Calculated properties

compound & space group & theory & remark & heat of formation [eV/atom] \\
\hline
PbAgAsS4 & I-4, tetragonal & WC & doubtful: it includes the strain energy of another functional's geometry & -0.09 \\
Mg2HgZn2Te5 & R3m, rhombohedral & vdW-DF3-opt2 & doubtful: it includes the strain energy of another functional's geometry & -0.50 \\
PrZrN2 & R-3m & r2SCAN & - & -1.74 \\
Ni3Zn & C2/m, monoclinic & r2SCAN & - & -0.09 \\